Computed values

r2SCAN meta-GGA run on SrU2S5 [P21/c] finished: average Sr Bader charge = 1.55 e, average U Bader charge = 2.13 e, average S Bader charge = -1.16 e